DFT (PBEsol) gives cubic Al1 Be1 Ir1 Zr1 (F-43m) an onset of strong absorption (10 per μm) of 1.362 eV, a reflectance at 589 nm of 54.94 %, a refractive index at 589 nm of 6.008, an extinction coefficient at 589 nm of 2.055, a refractive index at 193 nm of 1.994 and an extinction coefficient at 193 nm of 2.699.
HSE06 hybrid DFT gives monoclinic Ca2 O4 Sn1 Zn1 (P2/m) (at p = 16 GPa) an onset of strong absorption (10 per μm) of 2.459 eV, a reflectance at 589 nm of 22.31 %, a refractive index at 589 nm of 2.779, an extinction coefficient at 589 nm of 0.169, a refractive index at 193 nm of 2.616 and an extinction coefficient at 193 nm of 0.968.
HSE06 hybrid DFT gives CsRbSn2O3 (R-3m) an onset of strong absorption (10 per μm) of 3.276 eV, a refractive index at 193 nm of 1.485 and an extinction coefficient at 193 nm of 0.695.
r2SCAN meta-GGA predicts that PbZn7S7Se (P3m1) has an onset of strong absorption (10 per μm) of 2.677 eV, a reflectance at 589 nm of 22.54 %, a refractive index at 589 nm of 2.806, an extinction coefficient at 589 nm of 0.068, a refractive index at 193 nm of 2.595 and an extinction coefficient at 193 nm of 2.012.